Computed values

| Compound | Space group | Theory | Remark | Result |
|---|---|---|---|---|
| n = 2 Ruddlesden–Popper Ti₂Sr₃O₇ | - | PBE | - | unit cell volume 316.6 Å³; number of atoms in the cell 24; volume per atom 13.19 Å³ |
| ordered W₀.₂₅Mo₀.₇₅ | #71 | HSE06 | - | unit cell volume 124.1 Å³; number of atoms in the cell 8 |
| Ag12AuSb3 | Fmm2 | HSE06 | - | unit cell volume (Z = 4) 1221 Å³ |
| Cs2RbCl3 | P-3m1 | r²SCAN+rVV10 | - | conventional cell volume (Z = 1) 196.1 Å³ |
| InGaP2 | Pmn21 | r²SCAN | - | unit cell volume 183.1 Å³; number of atoms in the cell 8 |
| Ag₃SiTe₄ | #31 | PBEsol | - | unit cell volume 469.1 Å³; number of atoms in the cell 16 |
| NiAs-type AlAs | #194 | HSE06 | - | volume of the unit cell (Z = 2) 71.83 Å³; volume per atom 17.96 Å³ |
| Rb3IF2 | P-3m1 | r²SCAN+rVV10 | - | cell volume (6 atoms) 172.1 Å³; volume per atom 28.68 Å³ |
| Cu₂PdPt₈ | #12 | PBEsol | - | conventional cell volume 316.1 Å³; number of formula units Z 2 |
| BeLiAs | #160 | r²SCAN | - | volume of the conventional unit cell (hexagonal axes, Z = 15) 612.9 Å³ |
| AlZnY₂ | #123 | rSCAN | - | unit cell volume (Z = 1) 91.91 Å³ |
| Ni3MnFe2O8 | R-3m | r²SCAN+U | - | volume of the unit cell (hexagonal axes, Z = 3) 427.6 Å³ |
| MoTlCsCl₆ | #149 | r²SCAN+U+rVV10 | - | cell volume (9 atoms) 317.8 Å³ |
| Zr₂Ge₂SbTe | #129 | r²SCAN+rVV10 | - | volume of the unit cell (12 atoms) 261.7 Å³ |
| graphite (C) | #194 | rev-vdW-DF2 | - | volume of the unit cell (4 atoms) 34.92 Å³; volume per atom 8.731 Å³ |
| SnLi₂MgS₄ | #121 | MACE-MPA-0 (machine-learned potential) | - | unit cell volume (16 atoms) 360.2 Å³ |
| In₂BAsSb₂ | #119 | r²SCAN | - | volume of the conventional unit cell (12 atoms) 322.7 Å³ |
| TiW₇ | #115 | PET-MAD-S 1.6 (machine-learned potential) | - | unit-cell volume 129.3 Å³; number of formula units Z 1 |
| CaSrGe | #62 | PET-OMat-S (machine-learned potential) | - | unit cell volume 371.9 Å³; number of formula units Z 4 |
| Ti₃Ba₃O₈ | #123 | r²SCAN | - | unit cell volume 194.0 Å³; number of formula units Z 1 |
| Zn₅CdS₅Se | #156 | optB86b-vdW | - | unit-cell volume 254.3 Å³; number of atoms in the cell 12 |
| LiPt₂Mn | #225 | PBEsol | not the ground state | cell volume 214.0 Å³; number of atoms in the cell 16 |
| Li2Mn2OS2 | I4/mmm | r²SCAN+rVV10 | - | unit cell volume 209.2 Å³; number of atoms in the cell 14 |
| beta-HgS | #216 | SCAN | - | unit cell volume (Z = 4) 205.7 Å³ |
| MgZnZrTiN4 | P2/m | LDA | - | unit cell volume 82.17 Å³; number of formula units Z 1; volume per atom 10.27 Å³ |
| ScAuAg | I4mm | OFR2 | - | cell volume V 108.1 Å³; number of atoms in the cell 6 |
| CrP₄ | #15 | MS0 | - | volume of the unit cell 297.2 Å³; number of atoms in the cell 20 |
| FeLuSi₂ | #63 | r²SCAN | - | cell volume V (16 atoms) 255.5 Å³ |
| Zn₂Ni₃CoSc₆ | #107 | HSE06 | - | unit cell volume (Z = 2) 397.3 Å³ |
| CaSrSiS₄ | #11 | r²SCAN | - | unit-cell volume (Z = 2) 329.6 Å³ |
| LiLaSe2 | R-3m | MACE-MPA-0+D3(BJ) (machine-learned potential) | - | unit cell volume (hexagonal axes, 12 atoms) 297.6 Å³; volume per atom 24.80 Å³ |
| BiPbSbB₂O₇ | #146 | r²SCAN | - | unit-cell volume (hexagonal axes, Z = 3) 488.0 Å³ |